With r2SCAN, we obtain for Ca8AlSn2 (Immm) an imaginary dielectric function ε_2 (interband only) at 0.5 eV of 21, an imaginary dielectric function ε_2 (interband only) at 0.75 eV of 15, an imaginary dielectric function ε_2 (interband only) at 1 eV of 13, an imaginary dielectric function ε_2 (interband only) at 1.25 eV of 13, an imaginary dielectric function ε_2 (interband only) at 1.5 eV of 20 and an imaginary dielectric function ε_2 (interband only) at 2 eV of 18.

With PBEsol, at the ground state's structure, we obtain for Sr2Si5N8 (Pmn21) an estimated depth of the Ce³⁺ 5d level below the conduction band edge of 1.29 eV.

Calculations on D022 TaPd3 (I4/mmm) with PBEsol yield a computed bandgap energy of 0.00 eV.

Calculations on Se on Sb's site in ScSbSe3 (R3m) with r2SCAN+rVV10 with HSE06 band edges (remark: further charges may be stable) yield a (0/−1) level relative to the valence band maximum of 0.01 eV, a (0/−1) level's depth below the conduction band minimum of 1.23 eV, a (−1/−3) level relative to the valence band maximum of 0.19 eV and a (−1/−3) level's depth below the conduction band minimum of 1.05 eV.

With r2SCAN+rVV10, we obtain for Bi2Te (P-3m1) a solar-weighted absorptance of an optically thick sample of 34 %, a VLT (10 nm film) of 8 %, a hyperbolic window width of 0.00 eV and an average interband ε₂ between 800 and 2500 nm of 39.

Calculations on PuFeAcO₆ (P312) with r2SCAN+U yield a Pu 6d electron count per atom (filled states) of 1.6, a centroid of the occupied Pu 6d PDOS (E_VBM = 0) of -3.94 eV, a Pu 5f electron count per atom (filled states) of 4.7, a centroid of the occupied Pu 5f PDOS (E_VBM = 0) of -2.14 eV, an O 2p electron count per atom (filled states) of 4.7 and a centroid of the occupied O 2p PDOS (E_VBM = 0) of -2.79 eV.

With PBEsol, we obtain for ordered NiSi₀.₅Ge₀.₅ (Fm3̄m) a lowest optical-branch frequency at the BZ center (negative for an imaginary mode) of 125.5 cm-1.

Calculations on ZnCsP₃O₉ (R3) with r2SCAN yield a Cs 5p electron count per atom (filled states) of 6.0, a centroid of the occupied Cs 5p PDOS (E_VBM = 0) of -5.26 eV, a Zn 3d electron count per atom (filled states) of 10, a centroid of the occupied Zn 3d PDOS (E_VBM = 0) of -2.94 eV, a P 3p electron count per atom (filled states) of 1.1 and a centroid of the occupied P 3p PDOS (E_VBM = 0) of -5.51 eV.

With r2SCAN+rVV10, we obtain for C₁₆H₁₀N₄ (P1̄) a shear modulus of 7.0 GPa, a Young's modulus E of 18.1 GPa, a Poisson's ratio of 0.30, a mass density of 1.55 g/cm³, a hydrostatic bulk modulus of 11.7 GPa and a universal elastic anisotropy index of 10.

Calculations on hexagonal Li₃Sb with r2SCAN yield an effective mass of electrons of 0.30 m_0.

With r2SCAN, we obtain for Ga₂CuIrBa (P4/mmm) an average volume of barium atoms by Bader partitioning of 27.4 Å³, an average volume of iridium atoms by Bader partitioning of 25.5 Å³, an average volume of copper atoms by Bader partitioning of 20.1 Å³ and an average volume of gallium atoms by Bader partitioning of 20.4 Å³.

With r2SCAN, we obtain for tetragonal TcSrO₃ a magnetization M of 0.00 μB/atom.

With r2SCAN shifted to the HSE06 gap, we obtain for Ga₃Na₃GeO₈ (R3̄m) a RI (long-wavelength limit) of 1.75, a clamped-ion dielectric permittivity ε(∞) of 3.07, an index of refraction at 589 nm of 1.77, a Δn(λ → ∞) of 0.078, a 589 nm birefringence of 0.082 and a ν_d of 52.

Calculations on Sn5O2(PO4)2 (P-1) with r2SCAN yield a centre of the most intense infrared absorption band of 994 cm-1, a highest infrared intensity among the vibrational modes of 2113 km/mol, an IR intensity summed over all modes of 15087 km/mol and a maximum polar LO phonon wavenumber of 1107 cm-1.

With r2SCAN, we obtain for Cu₂O₃ (Fdd2) a magnetization M of 0.00 μB/atom.

Calculations on NbCu2 (P6/mmm) with r2SCAN yield an imaginary dielectric function ε_2 (interband only) at 3 eV of 12 and an imaginary dielectric function ε_2 (interband only) at 5 eV of 7.9.